compound; space group; functional; result
FeIr5; Cm; r2SCAN; "elastic tensor component C11 556 GPa; elastic tensor component C12 198 GPa; elastic tensor component C13 257 GPa; elastic tensor component C22 592 GPa; elastic tensor component C23 204 GPa; elastic tensor component C33 497 GPa"
In2ZnCu2S5; Cm; r2SCAN; "elastic tensor component C44 37.6 GPa; elastic tensor component C55 36.0 GPa; elastic tensor component C66 17.9 GPa; elastic tensor component C15 -3.2 GPa; elastic tensor component C25 -6.5 GPa; elastic tensor component C35 11.3 GPa"